Computed values

| Compound | Space group | Theory | Result |
|---|---|---|---|
| Cs2RbMnF6 | I4/m, tetragonal | r2SCAN+U | nearest-neighbour bond length d(Mn–F) 1.87 Å; nearest-neighbour bond length d(Rb–F) 2.67 Å; nearest-neighbour bond length d(Cs–F) 3.22 Å |
| K2Be3Mn2F12 | P213 | r2SCAN+U | nearest-neighbour bond length d(Be–F) 1.54 Å; nearest-neighbour bond length d(Mn–F) 2.10 Å; nearest-neighbour bond length d(K–F) 2.78 Å |
| Ta5Mn | P4/mmm, tetragonal | DFT (r2SCAN) | nearest-neighbour bond length d(Ta–Mn) 2.70 Å; Ta–Ta nearest-neighbor distance 2.83 Å |
| Ti2RhPtAl2 | P-6m2 | DFT (r2SCAN) | nearest-neighbour bond length d(Pt–Al) 2.55 Å; nearest-neighbour bond length d(Rh–Al) 2.55 Å; Ti–Ti nearest-neighbor distance 2.57 Å |
| Sr2ScPd3Sb4 | P-4m2, tetragonal | DFT (r2SCAN) | nearest-neighbour bond length d(Pd–Sb) 2.71 Å; nearest-neighbour bond length d(Sc–Sb) 2.84 Å; nearest-neighbour bond length d(Sr–Pd) 3.51 Å |
| Fe14O15 | P-1, triclinic | r2SCAN+U | nearest-neighbour bond length d(Fe–O) 2.01 Å |
| CrS2 | R-3m, rhombohedral | r2SCAN+rVV10 | nearest-neighbour bond length d(Cr–S) 2.36 Å |
| Ba2TeSe2 | I4/mmm, tetragonal | r2SCAN+rVV10 | nearest-neighbour bond length d(Te–Se) 2.84 Å; nearest-neighbour bond length d(Ba–Se) 3.26 Å |